Calculated properties

We ran HSE12s on hexagonal Li6AsBi (P-6m2) and found that its unit-cell volume (8 atoms) is 145.9 Å³.
We ran r2SCAN+rVV10 on cubic Be4S3O (P-43m) and found that its conventional cell volume is 97.37 Å³, its number of atoms in the cell is 8 and its volume per atom is 12.17 Å³.
We ran hybrid DFT (HSE06) on orthorhombic MnV2O5 (Cmcm) and found that its cell volume (Z = 4) is 363.2 Å³ and its volume per atom is 11.35 Å³.
We ran MACE-MPA-0 (machine-learned potential) on trigonal BaSr2MgSi2O8 (P-3m1) and found that its unit-cell volume is 189.6 Å³, its number of formula units Z is 1 and its volume per atom is 13.54 Å³.
When Y6Mg7Ga8O28 (P-1) is calculated with DFT (r2SCAN), the volume of the conventional unit cell (49 atoms) is 587.5 Å³.
We ran r2SCAN+rVV10 on monoclinic Na3AlTe3 (P2_1/c) and found that its cell volume (Z = 4) is 855.4 Å³ and its volume per atom is 30.55 Å³.
When MnNi3 (I4/mmm) is calculated with MEAM (force field), the unit cell volume is 180.8 Å³, the number of atoms in the cell is 16 and the volume per atom is 11.30 Å³.
We ran DFT (PBE) on monoclinic PtNiGeSi (P2_1/m) and found that its volume of the conventional unit cell is 117.1 Å³, its number of atoms in the cell is 8 and its volume per atom is 14.64 Å³.